First-principles data

crystal  space group  case  theory  Sb Mössbauer isomer shift with respect to InSb [mm/s]  quadrupolar coupling constant at the Sb nucleus [mm/s]  electric field gradient (EFG) V_zz at antimony nuclei [×10²¹ V/m²]  EFG asymmetry parameter η at the Sb site
Ba2USbSe6  P21/c  121Sb Mössbauer spectrum  r²SCAN+rVV10  -7.40  -0.79  1.80  0.83
Ni5ZnSb  P4/mmm  121Sb Mössbauer spectrum  r2SCAN  1.91  4.30  -9.81  0.00
Ag6Cu6Sb4SeS12  I-43m, #217  121Sb Mössbauer spectrum  r2SCAN  -3.40  9.89  -22.6  0.00
Pd2HfSb  P4/mmm, #123  121Sb Mössbauer spectrum  r2SCAN  -1.54  12.29  -28.0  0.00
Pt12In3Sb  P4/mmm  121Sb Mössbauer spectrum  r2SCAN  0.33  -0.43  0.98  0.00
Ac3SbS6  Cmc21, #36  121Sb Mössbauer spectrum  r²SCAN+rVV10  -6.63  5.26  -12.0  0.52
TlPbSbBr6  P-31c  121Sb Mössbauer spectrum  r²SCAN+rVV10  -9.79  -0.10  0.22  0.00
Sc6RuSb2  P-62m, #189  121Sb Mössbauer spectrum  r2SCAN  1.79  0.35  -0.81  0.25